Simulation summary

Si: the Si(001) surface with 2 Cl and 1 Si added, structure 3c8265 by PBEsol => energy referenced to the starting point -0.71 eV